ScGaN2 (space group P3m1), at 5 GPa; TPSS; calculated E_g^dir 2.410 eV
monoclinic CaNi2MnO6 (space group C2, #5); DFT (r2SCAN); density ρ 4.43 g/cm³; energy relative to competing phases 16 meV atom⁻¹; E_coh 5.01 eV per atom
cubic Y4Se3S (space group Pm-3m, #221); DFT (PBEsol); longitudinal wave velocity of the polycrystalline aggregate 4.940 km/s; polycrystalline transverse sound velocity 2.542 km/s; Debye temperature (elastic) 300.9 K
cubic zirconium carbide; DFT (PBEsol); net magnetic moment μ 0.00 μB per atom
orthorhombic VBr4 (vanadium tetrabromide) (space group Cmmm, #65); r²SCAN+rVV10; density ρ 4.44 g/cm³; energy relative to competing phases 6 meV atom⁻¹; E_coh 3.10 eV per atom
half-Heusler LuNiSb; DFT (PBEsol); shear modulus (VRH average) 67.32 GPa; E_VRH 167.1 GPa; C11 211.8 GPa; C12 55.20 GPa; C44 60.87 GPa
hexagonal RbBaAlF6 (space group P63mc, #186); r²SCAN+rVV10; average volume per atom 14.4 Å3/atom
Sr2FeSnO6 (space group I4/m); r²SCAN+U; ΔE_f -2.35 eV per atom
10^17.65 cm⁻³ Tl-doped SnO from growth at 475 °C and anion share 1; VASP (PBEsol with hybrid band edges) (remark: an upper limit); log10 of the compensating charge concentration in cm⁻³ 12
orthorhombic PrOsC2 (space group Amm2, #38); DFT (r2SCAN); ΔE_f -0.11 eV per atom
tetragonal Pb3BiO4F (space group P4mm, #99); rev-vdW-DF2; average volume per atom 20.0 Å3/atom
monoclinic Rb2NaAu3Bi2 (space group P21/m, #11); r²SCAN+rVV10; average volume per atom 30.4 Å3/atom
monoclinic NaNbOF4 (space group Cc, #9); an independent-particle absorption spectrum (r²SCAN+rVV10, shifted to HSE06's gap); optical anisotropy Δn (589 nm) 0.194; 589 nm refractive index 1.62; calculated offset of the absorption edge above E_g 0.02 eV
Nb2TiC3 (space group Immm); PET-OMAD-S (machine-learned potential); ΔE_f -0.76 eV per atom
orthorhombic OsC2 (space group Pmmn, #59); DFT (LDA) (remark: doubtful: it includes the strain energy of another functional's geometry); ΔE_f 1.03 eV per atom
cubic HfNi2 (space group Fd-3m, #227), with the lattice vectors of HfW2; WC; highest spin moment of any atom 0.000 μ_B